Computed values

compound & space group & theory & result \\
\hline
PaKBr₅ & C2/c, monoclinic & r2SCAN+rVV10 & mean Bader charge (K) 0.88 e; mean Bader charge (Pa) 2.31 e; mean Bader charge (Br) -0.64 e \\
RuYb₆O₁₂ & R3̄, rhombohedral & DFT-r2SCAN & mean Bader charge (Yb) 2.18 e; mean Bader charge (Ru) 2.15 e; mean Bader charge (O) -1.27 e \\
Cr2As3 & C2/m & DFT-r2SCAN & mean Bader charge (Cr) 0.93 e; mean Bader charge (As) -0.62 e \\
NpHgTl₂I₆ & R3, rhombohedral & r2SCAN+U & mean Bader charge (Tl) 0.64 e; mean Bader charge (Hg) 0.00 e; mean Bader charge (Np) 1.94 e; mean Bader charge (I) -0.54 e \\
CsCoCl₃·2H₂O & Pcca, orthorhombic & r2SCAN+U & mean Bader charge (Cs) 0.89 e; mean Bader charge (Co) 1.35 e; mean Bader charge (O) -1.24 e; mean Bader charge (H) 0.61 e; mean Bader charge (Cl) -0.74 e \\
Fe₁₂Pr₂P₇ & P3, trigonal & DFT-r2SCAN & mean Bader charge (Pr) 1.49 e; mean Bader charge (Fe) 0.39 e; mean Bader charge (P) -1.09 e \\
RbAuBr2Cl & I4/mmm & r2SCAN+rVV10 & mean Bader charge (Rb) 0.89 e; mean Bader charge (Au) 0.46 e; mean Bader charge (Br) -0.40 e; mean Bader charge (Cl) -0.55 e \\
Sn₇Fe₂La₃ & Cmmm, orthorhombic & DFT-r2SCAN & mean Bader charge (La) 1.42 e; mean Bader charge (Fe) -0.18 e; mean Bader charge (Sn) -0.56 e \\
Bi₃RhLa & Pbcm, orthorhombic & r2SCAN+rVV10 & mean Bader charge (La) 1.43 e; mean Bader charge (Rh) -0.54 e; mean Bader charge (Bi) -0.30 e \\
Na2Hf(PO4)2 & P-3 & DFT-r2SCAN & mean Bader charge (Na) 0.91 e; mean Bader charge (Hf) 2.84 e; mean Bader charge (P) 3.88 e; mean Bader charge (O) -1.55 e \\
Ir₂MgSr₂ & Immm, orthorhombic & DFT-r2SCAN & mean Bader charge (Sr) 1.28 e; mean Bader charge (Mg) 1.36 e; mean Bader charge (Ir) -1.96 e \\
La₃GeC & Pmc2₁, orthorhombic & DFT-r2SCAN & mean Bader charge (La) 1.35 e; mean Bader charge (Ge) -2.02 e; mean Bader charge (C) -2.02 e \\